Li2BaGeO4 in I-42m
functional: HSE06 hybrid DFT
net magnetic moment: 0.00 μB per atom

PtMnCl6 in C2
functional: r²SCAN+U+rVV10
net magnetic moment: 0.62 μB per atom

InEuCl3 in Cmcm
functional: r²SCAN+rVV10
remark: the magnetic order is undecided
net magnetic moment: 1.40 μB per atom

1T-VSe2
functional: r²SCAN+rVV10
net magnetic moment: 0.36 μB per atom